We ran r²SCAN on Na2ZrTeO6 (space group No. 148) and found that its unit cell volume (hexagonal axes, 30 atoms) is 360.3 Å³.